DFT results

r2SCAN + spin-orbit coupling gives K2O6P2Sr (No. 12) a valence-band spin splitting of 0.00 meV, a spin-splitting parameter α of the valence band of 0.00 eV Å, a spin splitting of the conduction band of 0.00 meV and a spin-splitting coefficient α_CB of 0.00 eV Å. r²SCAN gives the (10-11) surface of Ti2Ru3As2 (R3m) (ending in half a plane of As over Ru, Ti, Ru, As and Ru and, on the other side, ending in half a plane of As over Ti) a surface energy averaged over both terminations of 2.06 J/m2 and an average tensile surface stress (τ_11 + τ_22)/2 of 2.0 N/m. r²SCAN gives Co3Sc4Zn (No. 123) (remark: metallic, and in good metals electrons carry most of the heat) a K/μ of 1.53, a v_l of 5.67 km s⁻¹, a transverse sound velocity of 3.35 km s⁻¹, an average elastic wave velocity v_m of 3.72 km s⁻¹, a characteristic Debye temperature Θ of 436 K and a minimum lattice thermal conductivity of 1.1 W/m-K. r²SCAN predicts that Pd3SnSr4 (No. 25) has an electronic density of states N(E_F) with SO coupling of 0.54 per eV per atom.